Simulation summary

Li4CuCl5 [R3m] / r2SCAN / harmonic mean of the directional hole effective masses: 1.730 m₀
GeSn2SiO8 [Cmm2, #35] / LDA / harmonic mean of the directional hole effective masses: 1.489 m₀
Cs5AgO2Te [P4/mmm, #123] / PBEsol (remark: doubtful) / harmonic mean of the directional hole effective masses: 1.568 m₀
NaPSe2 [R3m] / r²SCAN-L / harmonic mean of the directional hole effective masses: 0.655 m₀